Compound, Symmetry, Method, Remark, Net magnetic moment [μB per formula unit]
cubic Re2MoTi, #225, r2SCAN, -, 0.00
NaInTe2, I4/mcm, r2SCAN+rVV10, -, 0.00
K2CoTlH6, Fm-3m, PBE, -, 0.00
orthorhombic PtLa5Si4, #63, r2SCAN, -, 0.38
monoclinic MnKP2S7, #5, r2SCAN, another spin order may be lower, 4.00
trigonal Ni4O5, #164, r2SCAN, -, 0.42
tetragonal AlRuLa2O6, #123, PBEsol, -, 0.50
tetragonal ScBi2O4Cl, #123, r2SCAN, -, 0.00
tetragonal ThNTe, #129, r2SCAN, -, 0.00
CoHg8As7P8, P1, r2SCAN+rVV10, -, 0.00
tetragonal Al2TlKTe4, #82, r2SCAN, -, 0.00
monoclinic InZnSb2Se4S2, #11, r2SCAN+rVV10, -, 0.00
BaCu2(BO3)2, I4/mcm, r2SCAN, -, 0.00
tetragonal BeCdGe2N4, #82, r2SCAN, -, 0.00
YCo2Mg3, P6/mmm, PBEsol, another spin order may be lower, 1.36
spinel copper(II) gallate, -, r2SCAN+D3(BJ), another spin order may be lower, 1.00